Compound & Symmetry & Functional & Result \\
\hline
Bi₃HfGe₆O₁₈ & P1 & r²SCAN & cell volume (Z = 1) 421.1 Å³ \\
Cs3CdPb2F9 & P-3m1 & r²SCAN & cell volume (Z = 1) 313.9 Å³; volume per atom 20.93 Å³ \\
BeCd2SSe2 & Imm2 & r²SCAN & cell volume 280.8 Å³; number of formula units Z 2 \\
K₂Ca₂NClF₂ & R-3m & r²SCAN & cell volume (hexagonal axes) 452.2 Å³; number of atoms in the cell 24 \\
Co₃Pt₂Si₁₀ & C2/m & MACE-MPA-0 (machine-learned potential) & cell volume 428.3 Å³; number of atoms in the cell 30; volume per atom 14.28 Å³ \\
Cu2HgSnSeS3 & Cm & MACE-MPA-0 (machine-learned potential) & cell volume 365.1 Å³; number of atoms in the cell 16 \\
Hf₄PbGeAs₆ & I-42m & LAK & cell volume 489.4 Å³; number of atoms in the cell 24; volume per atom 20.39 Å³ \\
SnSb & Immm & PET-OMAD-S (machine-learned potential) & cell volume 112.5 Å³; number of formula units Z 2 \\
Tl₃CaCu₂F₉ & P-3m1 & r²SCAN & cell volume 222.3 Å³; number of atoms in the cell 15 \\
InAlSb₂ & P3m1 & GGA-PBEsol & cell volume 127.0 Å³; number of formula units Z 1; volume per atom 31.74 Å³ \\
Ca2Ag3Au4 & Fmmm & r²SCAN & cell volume 731.2 Å³; number of atoms in the cell 36 \\
fcc In & - & GGA-PBEsol & cell volume (4 atoms) 102.0 Å³; volume per atom 25.51 Å³ \\
BaTl2Sb & P4mm & r2SCAN+rVV10 & cell volume 136.8 Å³; number of formula units Z 1 \\
Ti₂W & I4/mmm & r2SCAN+SOC & cell volume (Z = 2) 99.18 Å³ \\
Cd₃HgS₂Te₂ & R3m & MACE-MPA-0 (machine-learned potential) & cell volume (hexagonal axes) 754.7 Å³; number of formula units Z 3 \\
VOF & P2₁/c & LDA & cell volume (Z = 4) 115.6 Å³; volume per atom 9.630 Å³ \\